DFT results

Sc5NiIn2 (Pbam)
functional: DFT (r2SCAN)
electric field gradient V_zz at Ni: 4.87 ×10²¹ V/m²
Ni quadrupolar asymmetry parameter η_Q: 0.18
magnitude of e²qQ/h at the Ni site: 19.1 MHz
highest nuclear quadrupole resonance frequency of nickel: 9.59 MHz
electric field gradient V_zz at In: 11.0 ×10²¹ V/m²
In quadrupolar asymmetry parameter η_Q: 0.12

NbHoSr₂O₆ (P2₁/c, no. 14)
functional: DFT (r2SCAN)
Sr root mean square displacement (1D RMSD) at 298 K: 0.088 Å
Ho root mean square displacement (1D RMSD) at 298 K: 0.062 Å
Nb root mean square displacement (1D RMSD) at 298 K: 0.058 Å
O root mean square displacement (1D RMSD) at 298 K: 0.092 Å

In₃AgAs₂S₂ (P4̄m2, no. 115), Se_{As} defect, 1 in 8
functional: hybrid DFT (HSE06)
remark: doubtful: it includes the strain energy of another functional's geometry
energy of substitution: 0.24 eV

Sn₄ZnAg₃La₂ (P4̄m2, no. 115)
functional: DFT (r2SCAN)
3d-projected electron count per Zn site in the occupied bands: 10
centroid of the occupied Zn 3d PDOS (E_F = 0): -7.65 eV
5s-projected electron count per Sn site in the occupied bands: 1.5
centroid of the occupied Sn 5s PDOS (E_F = 0): -7.62 eV
5p-projected electron count per Sn site in the occupied bands: 3.1
centroid of the occupied Sn 5p PDOS (E_F = 0): -2.85 eV

CuSiF₆·4H₂O (P2₁/c, no. 14)
functional: r2SCAN+rVV10 shifted to the HSE06 gap
refractive index n (λ → ∞): 1.42
ion-clamped dielectric constant: 2.01
optical constant n at 589 nm: 1.42
long-wavelength Δn: 0.011
birefringence at 589 nm: 0.011
Abbe value: 110

Hf₂CSe (R3m, no. 160)
functional: DFT (r2SCAN)
DOS within ~0.4 eV of E_F: 0.164 states/eV per atom

Pd₂RhFe (P4/mmm, no. 123), spins 120° spiral
functional: DFT (PBEsol)
computed bandgap: 0.00 eV

Nb₃SrO₇N (Cm, no. 8)
functional: DFT (r2SCAN)
energy above the hull (EAH): 104 meV atom⁻¹
atomization energy per atom: 6.56 eV per atom
ρ: 4.74 g/cm^3

Rh₃Zr₂Si (R3̄m, no. 166)
functional: hybrid DFT (HSE06)
DOS within ~0.4 eV of E_F: 0.447 states/eV per atom

Hf5TaSi4 (P4/m)
functional: DFT (r2SCAN)
remark: metallic, and in good metals electrons carry most of the heat
bulk modulus divided by modulus of rigidity: 1.44
longitudinal wave speed c_L: 5.26 km/s
shear wave velocity: 3.16 km/s
Debye velocity: 3.50 km/s
Debye temperature: 401 K
κ_ph,min: 0.96 W m-1 K-1

sphalerite ZnTe, +3.6% shear strain between [110] and [001]
functional: MS-B86bl
computed bandgap: 1.22 eV
lab value: unstrained ZnTe (cubic, F-43m): band gap = 2.25 eV (300 K)

Zn₂HgS₃ (R3m, no. 160)
functional: mTASK
harmonic average of the effective mass of holes over crystal directions: 0.556 m0

Cu3Ti-type SnCu₃, Vac_{Sn}⁰ defect, Sn-rich
functional: DFT (r2SCAN)
remark: ends as Cu on Sn's site beside a vacancy of Cu
energy of formation: 0.84 eV

Ta4VWMn2 (P4/mmm), +3% biaxial strain in the (001) plane
functional: DFT (PBEsol)
DOS within ~0.2 eV of E_F: 0.762 states/eV per atom
strain energy: 34.14 meV atom⁻¹
average of the two in-plane principal stresses (tension taken as positive): 11.79 GPa

Co₃Ce₂Si₅ (Ibam, no. 72)
functional: DFT (r2SCAN)
density of electronic states at ε_F: 0.36 per eV per atom

PtAuS₂O₈ (C2/m, no. 12)
functional: DFT (r2SCAN)
energy above the hull (EAH): 83 meV atom⁻¹
atomization energy per atom: 4.02 eV per atom
ρ: 5.47 g/cm^3
formation energy per atom including spin-orbit coupling: -0.870 eV per atom